DFT results

Formula & Theory & Remark & Result \\
\hline
amorphous Si66B25Li9 oxide & r²SCAN+rVV10 & a learned potential made the glass; the cells have voids & mean Born effective charge (BEC) on boron atoms 2.20 e; mean Born effective charge (BEC) on lithium atoms 1.07 e; mean Born effective charge (BEC) on oxygen atoms -1.60 e; mean Born effective charge (BEC) on silicon atoms 3.23 e \\
melt-quenched amorphous HfO$_2$–Al$_2$O$_3$–SiO$_2$ (43.1 mol% HfO$_2$, 19.8 mol% Al$_2$O$_3$, 37.1 mol% SiO$_2$) & r²SCAN+rVV10 & a learned potential made the glass & mean Born effective charge (BEC) on aluminum atoms 2.89 e; mean Born effective charge (BEC) on hafnium atoms 4.61 e; mean Born effective charge (BEC) on oxygen atoms -2.00 e; mean Born effective charge (BEC) on silicon atoms 3.41 e \\
amorphous Si79P21 oxide & r²SCAN+rVV10 & a learned potential made the glass & mean Born effective charge (BEC) on oxygen atoms -1.59 e; mean Born effective charge (BEC) on phosphorus atoms 3.40 e; mean Born effective charge (BEC) on silicon atoms 3.31 e \\
melt-quenched amorphous Se$_{50}$Te$_{36}$Ge$_{14}$ & r²SCAN+rVV10 & a learned potential made the glass & mean Born effective charge (BEC) on germanium atoms 2.48 e; mean Born effective charge (BEC) on selenium atoms -1.06 e; mean Born effective charge (BEC) on tellurium atoms 0.51 e \\
amorphous In61Ge25Zr14 oxide & r²SCAN+rVV10 & a learned potential made the glass & mean Born effective charge (BEC) on germanium atoms 3.50 e; mean Born effective charge (BEC) on indium atoms 3.34 e; mean Born effective charge (BEC) on oxygen atoms -2.13 e; mean Born effective charge (BEC) on zirconium atoms 4.96 e \\
melt-quenched amorphous Se$_{54}$Ge$_{38}$S$_8$ & r²SCAN+rVV10 & a learned potential made the glass & mean Born effective charge (BEC) on germanium atoms 2.38 e; mean Born effective charge (BEC) on sulfur atoms -1.68 e; mean Born effective charge (BEC) on selenium atoms -1.42 e \\
melt-quenched amorphous Si$_{0.69}$Al$_{0.2}$Zr$_{0.11}$O$_{1.14}$N$_{0.51}$ & r²SCAN+rVV10 & a learned potential made the glass & mean Born effective charge (BEC) on aluminum atoms 2.80 e; mean Born effective charge (BEC) on nitrogen atoms -2.23 e; mean Born effective charge (BEC) on oxygen atoms -1.90 e; mean Born effective charge (BEC) on silicon atoms 3.28 e; mean Born effective charge (BEC) on zirconium atoms 4.33 e \\
amorphous Sn80Ge14Zn6 oxide & r²SCAN+rVV10 & a learned potential made the glass & mean Born effective charge (BEC) on germanium atoms 3.63 e; mean Born effective charge (BEC) on oxygen atoms -2.03 e; mean Born effective charge (BEC) on tin atoms 4.12 e; mean Born effective charge (BEC) on zinc atoms 2.28 e \\
melt-quenched amorphous ZnO–GeO$_2$–In$_2$O$_3$ (55.6 mol% ZnO, 33.3 mol% GeO$_2$, 11.1 mol% In$_2$O$_3$) & r²SCAN+rVV10 & a learned potential made the glass & mean Born effective charge (BEC) on germanium atoms 3.28 e; mean Born effective charge (BEC) on indium atoms 3.21 e; mean Born effective charge (BEC) on oxygen atoms -1.93 e; mean Born effective charge (BEC) on zinc atoms 2.13 e \\
melt-quenched amorphous PbO–Nb$_2$O$_5$–ZrO$_2$–Bi$_2$O$_3$ (54.5 mol% PbO, 16.4 mol% Nb$_2$O$_5$, 24.2 mol% ZrO$_2$, 4.8 mol% Bi$_2$O$_3$) & r²SCAN+rVV10 & a learned potential made the glass; the cells have voids & mean Born effective charge (BEC) on bismuth atoms 3.88 e; mean Born effective charge (BEC) on niobium atoms 5.49 e; mean Born effective charge (BEC) on oxygen atoms -2.58 e; mean Born effective charge (BEC) on lead atoms 3.09 e; mean Born effective charge (BEC) on zirconium atoms 5.14 e \\
melt-quenched amorphous Al$_2$O$_3$–SiO$_2$–GeO$_2$–La$_2$O$_3$ (31.2 mol% Al$_2$O$_3$, 34.7 mol% SiO$_2$, 26.4 mol% GeO$_2$, 7.6 mol% La$_2$O$_3$) & r²SCAN+rVV10 & a learned potential made the glass & mean Born effective charge (BEC) on aluminum atoms 2.77 e; mean Born effective charge (BEC) on germanium atoms 3.34 e; mean Born effective charge (BEC) on lanthanum atoms 3.94 e; mean Born effective charge (BEC) on oxygen atoms -1.80 e; mean Born effective charge (BEC) on silicon atoms 3.19 e \\
melt-quenched amorphous Te$_{64}$Si$_{21}$Sb$_{15}$ & r²SCAN+rVV10 & a learned potential made the glass & mean Born effective charge (BEC) on antimony atoms 2.72 e; mean Born effective charge (BEC) on silicon atoms 1.83 e; mean Born effective charge (BEC) on tellurium atoms -1.22 e \\
melt-quenched amorphous C$_{35}$H$_{34}$Si$_{31}$ (2.326 g/cm3) & r²SCAN+rVV10 & a learned potential made the glass & mean Born effective charge (BEC) on carbon atoms -2.07 e; mean Born effective charge (BEC) on hydrogen atoms -0.14 e; mean Born effective charge (BEC) on silicon atoms 2.46 e \\
amorphous Hf61Si39 oxide & r²SCAN+rVV10 & a learned potential made the glass & mean Born effective charge (BEC) on hafnium atoms 4.77 e; mean Born effective charge (BEC) on oxygen atoms -2.15 e; mean Born effective charge (BEC) on silicon atoms 3.57 e \\
melt-quenched amorphous SiO$_2$-BaO (molar ratio 90:10) & r²SCAN+rVV10 & a learned potential made the glass & mean Born effective charge (BEC) on barium atoms 2.56 e; mean Born effective charge (BEC) on oxygen atoms -1.65 e; mean Born effective charge (BEC) on silicon atoms 3.19 e \\
amorphous Si85Ca15 oxide & r²SCAN+rVV10 & a learned potential made the glass & mean Born effective charge (BEC) on calcium atoms 2.32 e; mean Born effective charge (BEC) on oxygen atoms -1.65 e; mean Born effective charge (BEC) on silicon atoms 3.20 e \\